Calculated properties

[r2SCAN] F₃Mg₂NbO₂ [Pnma]: lattice thermal conductivity along a at 300 K by the Boltzmann equation in r2SCAN = 4.06 W/(m K), lattice thermal conductivity along b at 300 K by the Boltzmann equation in r2SCAN = 18.82 W/(m K), lattice thermal conductivity along c at 300 K by the Boltzmann equation in r2SCAN = 9.12 W/(m K), free path beyond which half of the heat is carried at 300 K by the Boltzmann equation in r2SCAN = 20.2 nm, mean lattice thermal conductivity with one isotope of each element at 300 K by the Boltzmann equation in r2SCAN = 10.76 W/(m K), share of the heat-carrying phonons' scattering that is by four-phonon collisions at 300 K by the Boltzmann equation in r2SCAN = 4.9 %